- LaSF (Pnma, #62): r²SCAN shifted to the HSE06 gap energy at which direct absorption first reaches 1 per micrometre 4.23 eV, calculated absorption onset relative to the band gap 0.16 eV, energy at which direct absorption first reaches 10 per micrometre 4.50 eV, direct optical absorption coefficient α at λ = 589 nm 0.00 per μm, theoretical maximum power conversion efficiency of a 0.5 μm thick solar cell from direct absorption 0.0 %
- lithium manganese aluminum oxide Li3MnAl2O6 (P-1, #2): r²SCAN+U shifted to the HSE06 gap energy at which direct absorption first reaches 1 per micrometre 3.70 eV, calculated absorption onset relative to the band gap 0.08 eV, energy at which direct absorption first reaches 10 per micrometre 3.93 eV, direct optical absorption coefficient α at λ = 589 nm 0.00 per μm, theoretical maximum power conversion efficiency of a 0.5 μm thick solar cell from direct absorption 0.5 %
- CaWO4·2H2O (C2/c): r²SCAN+rVV10 shifted to the HSE06 gap energy at which direct absorption first reaches 1 per micrometre 6.83 eV, calculated absorption onset relative to the band gap 0.08 eV, energy at which direct absorption first reaches 10 per micrometre 6.98 eV, direct optical absorption coefficient α at λ = 589 nm 0.00 per μm, theoretical maximum power conversion efficiency of a 0.5 μm thick solar cell from direct absorption 0.0 %
- (C12H14N2)Cl2 (P-1, #2): r²SCAN+rVV10 shifted to the HSE06 gap energy at which direct absorption first reaches 1 per micrometre 3.34 eV, calculated absorption onset relative to the band gap 0.05 eV, energy at which direct absorption first reaches 10 per micrometre 3.54 eV, direct optical absorption coefficient α at λ = 589 nm 0.00 per μm, theoretical maximum power conversion efficiency of a 0.5 μm thick solar cell from direct absorption 2.0 %
- cesium lithium titanium fluoride Cs2LiTi3F12 (R-3m, #166): r²SCAN+U shifted to the HSE06 gap energy at which direct absorption first reaches 1 per micrometre 3.52 eV, calculated absorption onset relative to the band gap 0.21 eV, energy at which direct absorption first reaches 10 per micrometre 7.97 eV, direct optical absorption coefficient α at λ = 589 nm 0.00 per μm, theoretical maximum power conversion efficiency of a 0.5 μm thick solar cell from direct absorption 1.0 %
- bismuth niobium oxide Bi3NbO7 (C222_1, #20): r²SCAN shifted to the HSE06 gap energy at which direct absorption first reaches 1 per micrometre 3.23 eV, calculated absorption onset relative to the band gap 0.18 eV, energy at which direct absorption first reaches 10 per micrometre 3.79 eV, direct optical absorption coefficient α at λ = 589 nm 0.00 per μm, theoretical maximum power conversion efficiency of a 0.5 μm thick solar cell from direct absorption 2.6 %
- Ni3TeO6 (R3, #146): r²SCAN+U shifted to the HSE06 gap energy at which direct absorption first reaches 1 per micrometre 4.06 eV, calculated absorption onset relative to the band gap 0.69 eV, energy at which direct absorption first reaches 10 per micrometre 4.60 eV, direct optical absorption coefficient α at λ = 589 nm 0.00 per μm, theoretical maximum power conversion efficiency of a 0.5 μm thick solar cell from direct absorption 0.3 %
- Mn13Al4Sb2Si2O28 (C2/m): r²SCAN+U shifted to the HSE06 gap energy at which direct absorption first reaches 1 per micrometre 3.81 eV, calculated absorption onset relative to the band gap 0.93 eV, energy at which direct absorption first reaches 10 per micrometre 5.55 eV, direct optical absorption coefficient α at λ = 589 nm 0.00 per μm, theoretical maximum power conversion efficiency of a 0.5 μm thick solar cell from direct absorption 0.8 %